crystal, space group, theory, result
ErTiGe, P4/nmm, optPBE-vdW, unit cell volume (6 atoms) 128.6 Å³; volume per atom 21.43 Å³
(NH4)2Pb2BiTe3F3, R3m, optB86b-vdW, "volume of the unit cell (hexagonal axes, Z = 3) 1005 Å³; volume per atom 17.63 Å³"
TiCo2Al, Imm2, PET-OMat-S (machine-learned potential), unit cell volume 100.3 Å³; number of formula units Z 2
Fe2PtPd2Ni3, Pmm2, DFT (PBE), conventional cell volume 104.1 Å³; number of formula units Z 1
SrLaBi3Nb2O11Te, P21, r2SCANh, cell volume V 584.1 Å³; number of formula units Z 2
PdNiGeSi, Pmn21, DFT (PBE), unit cell volume (Z = 2) 115.7 Å³
LaY3Al8, I-42d, PET-OMat-S (machine-learned potential), cell volume V (48 atoms) 1005 Å³
Y3PSe2, C2/m, PET-OMAD-S (machine-learned potential), unit-cell volume 271.8 Å³; number of atoms in the cell 12; volume per atom 22.65 Å³
Ni3Au3Ga2, Pmmm, r2SCAN meta-GGA, unit cell volume 111.5 Å³; number of formula units Z 1
MgPtBe2, Cmcm, DFT (PBEsol), volume of the unit cell 221.3 Å³; number of formula units Z 4; volume per atom 13.83 Å³
ZrWGe2Si2, Amm2, r2SCAN meta-GGA, cell volume (12 atoms) 187.7 Å³
RbNaHfS3, C2/c, r2SCAN+rVV10, cell volume 636.5 Å³; number of atoms in the cell 24
NbPtGa, P63/mmc, r2SCAN meta-GGA, unit cell volume 94.68 Å³; number of formula units Z 2
LuPd2Ag, C2/m, HSE06 hybrid DFT, volume of the conventional unit cell 139.9 Å³; number of atoms in the cell 8; volume per atom 17.48 Å³
Hg3Cd6S8, C2, r2SCAN+rVV10, unit cell volume (34 atoms) 857.8 Å³
Na5Ca2Fe3(PO4)6, P1, r2SCAN+U, conventional cell volume (40 atoms) 459.6 Å³; volume per atom 11.49 Å³
NbWRu2Ni4Si10, C2, SevenNet-0 (machine-learned potential), cell volume (36 atoms) 517.3 Å³
Pa6C5H, C2/m, r2SCAN meta-GGA, unit cell volume 382.3 Å³; number of atoms in the cell 24
ordered SnCdSTe0.75Se0.25, Fmm2, DFT (PBEsol), unit cell volume 1592 Å³; number of atoms in the cell 64
Sc6Ru5, Immm, HSE06 hybrid DFT, unit cell volume 388.9 Å³; number of atoms in the cell 22; volume per atom 17.68 Å³
La4Ac2TlIn, P4/mmm, r2SCAN+rVV10, conventional cell volume 270.6 Å³; number of atoms in the cell 8
LaBiOS2, P21/m, r2SCAN+rVV10, unit cell volume 228.7 Å³; number of atoms in the cell 10; volume per atom 22.87 Å³
RbGd2CuS4, Cmcm, r2SCAN meta-GGA, volume of the unit cell 766.7 Å³; number of formula units Z 4
vacancy-ordered double perovskite cesium hafnium bromide, -, PET-OMAD-S (machine-learned potential), unit cell volume (Z = 4) 1253 Å³